Simulation summary

MACE-MPA-0 (machine-learned potential) predicts that orthorhombic HfTi$_2$Mo in Immm, No. 71 (keeping the HfTi$_2$Cr lattice) has a min. optical phonon freq. at Γ (imag. as negative) of 111.1 cm^-1. DFT (PBEsol) gives Fe6Co in R-3m (at 1.5 GPa) a total magnetic moment per atom of 2.22 μ_B/atom. r2SCAN meta-GGA predicts that Hf3ZrN in Pm has a phonon-limited resistivity at 300 K along the most conductive direction (r2SCAN) of 34.46 micro-ohm cm, a resistivity ratio of the least conductive to the most conductive direction at the r2SCAN level of 4.28, a phonon contribution to the resistivity at 77 K (Ziman formula, r2SCAN meta-GGA) of 7.93 micro-ohm cm, a r2SCAN phonon-limited TCR at 300 K of 0.368 % per K, a Drude relaxation time at 300 K of 16.98 fs and a r2SCAN plasma frequency of 2.38 eV. DFT (PBEsol) gives Mo2VCr2N5 in R3m (remark: doubtful) a mass per unit volume of 7.643 g/cc, a mean nearest-neighbour (NN) spacing of 2.050 Å, a length of lattice vector a of 2.920 Å, a cell parameter along the c axis of 36.79 Å and a mean distance d$_{avg}$ of the 6 nearest atoms from the Mo site of 2.160 Å. r2SCAN meta-GGA gives the (101) surface of Sr2CoO4 in I4/mmm (ending in half a plane of O over Sr) a surface formation energy of 1.22 J/m². r2SCAN meta-GGA predicts that orthorhombic Ba$_2$ZnSe$_3$ in Pnma, No. 62 has a total magnetic moment per atom of 0.00 μ_B/atom. r2SCAN meta-GGA predicts that monoclinic ScAu$_6$In in C2/m, No. 12 has a K$_0$ of 129 GPa. r2SCAN with HSE06 band edges predicts that ZrB$_2$ in contact with GaSb(110) (remark: this method failed a lab check: a barrier's change between two contacts on one III–V crystal; this method failed a lab check: a barrier's change between two nitrides or other such compounds on Si or Ge) has a Schottky barrier to the conduction band of 0.301 eV and a Schottky barrier to the valence band of 0.236 eV. r2SCAN and r2SCAN+rVV10 gives cubic Cd$_3$BeTe$_4$ in P-43m, No. 215 a static dielectric constant κ of 10.2. r2SCAN+rVV10 predicts that monoclinic TaOIBrCl in C2/m, No. 12 has a m$_e$* (DOS) of 3.7 m_0, an effective conduction band density of states (300 K) of 1.8e+20 cm^-3, an energy difference between the first and second conduction bands of 0.09 eV, a m$_h$ of 1.9 m_0, a m$_{dh}$* of 2.5 m_0 and a N$_v$ at 300 K of 1e+20 cm^-3. r2SCAN+rVV10 predicts that tetragonal thallium monotelluride in I4/mcm, No. 140 has a 400–700 nm absorption cross section per volume of a sphere in water in the small-particle limit of 13 μm²/μm³ and a 700–1350 nm absorption cross section per volume of a sphere in water in the small-particle limit of 4.7 μm²/μm³. r2SCAN+rVV10 with HSE06 band edges predicts that the BaSe$_3$(100) [P-42$_1$m]/Ag$_2$BaS$_2$(0001) [P-3m1] heterojunction has a VBM of BaSe$_3$ relative to Ag$_2$BaS$_2$ of -0.335 eV and a CBM of BaSe$_3$ relative to Ag$_2$BaS$_2$ of -0.465 eV. r2SCAN+rVV10 gives PdS2O6F2 in P-3 a nearest-neighbour S–O distance of 1.45 Å, a nearest-neighbour S–F distance of 1.56 Å and a nearest-neighbour Pd–O distance of 2.21 Å. r2SCAN meta-GGA gives full-Heusler Ru$_2$TiGe a Ru RMS displacement per axis at 298 K of 0.052 Å, a Ti RMS displacement per axis at 298 K of 0.057 Å and a Ge RMS displacement per axis at 298 K of 0.060 Å. DFT (PBEsol) gives rhombohedral AuIn$_2$ in R-3m, No. 166 an electronic density of states near the Fermi level (within about 0.2 eV) of 0.407 states/eV per atom and a mean Fermi velocity ⟨v$_F$⟩ of 11.96 10⁵ m/s. r2SCAN meta-GGA gives tetragonal Ca$_5$RhAg$_4$ in P4/mmm, No. 123 a 400–700 nm absorption cross section per volume of a sphere in water in the small-particle limit of 46 μm²/μm³ and a 700–1350 nm absorption cross section per volume of a sphere in water in the small-particle limit of 5.3 μm²/μm³.